Computed values

| formula | symmetry | theory | result |
|---|---|---|---|
| Li2 S3 Si1 | Cmc2_1 | GGA-PBEsol | unit cell volume (24 atoms) 461.8 Å³ |
| distrontium magnesium disilicate (Sr2MgSi2O7) | P2_1/c | r²SCAN | cell volume V 650.4 Å³; number of atoms in the cell 48 |
| Cd3 Hg1 S1 Se3 | Amm2 | MACE-MPA-0 (machine-learned potential) | unit cell volume 471.4 Å³; number of formula units Z 2 |
| Bi2Zn | I4/mmm | DFT-LDA | conventional cell volume (Z = 2) 149.7 Å³ |
| Ga3 S2 Se1 Te3 Tl3 | P1 | rVV10 | unit-cell volume (12 atoms) 362.1 Å³ |
| Br6 Mg1 Sb1 Tl1 | P312 | HSE | cell volume 324.4 Å³; number of formula units Z 1 |
| Ti4FeRh3 | P4/mmm | r²SCAN | volume of the conventional unit cell (Z = 1) 114.9 Å³ |
| rock-salt GaP | Fm-3m | r2SCAN+rVV10 | volume of the unit cell 133.0 Å³; number of atoms in the cell 8 |
| TaNbMo2P4 | Pmm2 | r2SCAN+SOC | cell volume 121.1 Å³; number of formula units Z 1 |
| Ag1 Au2 Sb1 | P4/mmm | DFT-LDA | unit cell volume (Z = 1) 74.26 Å³; volume per atom 18.57 Å³ |
| Co1 Mo1 Pt1 | P2_1/m | GGA-PBEsol | unit cell volume (6 atoms) 80.15 Å³ |
| Hf2TiC3 | I4/mmm | GGA-PBEsol | conventional cell volume 138.3 Å³; number of atoms in the cell 12 |